DFT results

Hf1 Nb1 S6 Sn1 in R3 by rVV10 => near-Fermi-level density of states (DOS, window half-width ≈ 0.2 eV) 0.251 states/eV per atom, Voigt–Reuss–Hill shear modulus 21.73 GPa, E_VRH 54.32 GPa, single-crystal elastic constant C11 114.8 GPa, single-crystal elastic constant C12 30.98 GPa, single-crystal elastic constant C13 11.65 GPa